- CsLi2OsBr8 (No. 2): r²SCAN+rVV10 shifted to the HSE06 gap refractive index at 589 nm in a direction 24° from the a axis 1.46, refractive index (589 nm, 23° from c) 1.65, principal refractive index at 589 nm (41° from b) 2.13